DFT results

Crystal	Symmetry	Functional	Result
Sn2Cd2NAs3	C2, No. 5	DFT (r2SCAN)	cell volume V (Z = 2) 391.5 Å³; volume per atom 24.47 Å³
Zn5Ir6Si	Immm, No. 71	DFT (r2SCAN)	cell volume V (Z = 2) 321.4 Å³; volume per atom 13.39 Å³
Tl3TaSe4	I-43m	DFT (PBEsol)	cell volume V 476.6 Å³; number of atoms in the cell 16
tricopper germanide	Pm-3m, No. 221	MACE-MPA-0 (machine-learned potential)	cell volume V 51.54 Å³; number of atoms in the cell 4
BiAgOS	P4/nmm, No. 129	r2SCAN+D4	cell volume V 141.0 Å³; number of formula units Z 2; volume per atom 17.62 Å³
BaBSe3	P1, No. 1	DFT (PBEsol)	cell volume V 278.8 Å³; number of atoms in the cell 10
ZnAuMg6	I4/mmm, No. 139	BLYP	cell volume V (16 atoms) 340.3 Å³
MgTiN2	R-3m	r2SCAN+D3(BJ)-ATM	cell volume V (hexagonal axes, 12 atoms) 116.3 Å³; volume per atom 9.690 Å³
Ga2In2Se3Te	Cm, No. 8	rVV10	cell volume V 473.8 Å³; number of formula units Z 2
AlNi2Hf2As	I-42d, No. 122	DFT (r2SCAN)	cell volume V (24 atoms) 400.5 Å³
Ga2Ag3Mg2	C2/m, No. 12	DFT (r2SCAN)	cell volume V (14 atoms) 260.7 Å³; volume per atom 18.62 Å³
Al2IrRh	P4/mmm, No. 123	DFT (r2SCAN)	cell volume V 53.20 Å³; number of formula units Z 1
Y2Pt2Pb	P4/mbm	DFT (PBE)	cell volume V 228.9 Å³; number of formula units Z 2
InAl3AsP3	Cm	PET-OMAD-S (machine-learned potential)	cell volume V 354.3 Å³; number of atoms in the cell 16
Y2Au3Si	Fmmm	DFT (r2SCAN)	cell volume V (Z = 8) 1010 Å³; volume per atom 21.05 Å³
elemental selenium	C2, No. 5	DFT (LDA)	cell volume V 138.1 Å³; number of atoms in the cell 6